Computed values

CrMn2Si (space group No. 225) was studied in DFT-r2SCAN, where its volume dependence of the magnetic moment, ∂ln m/∂ln V equals 1.09 and its bulk modulus equals 74.7 GPa.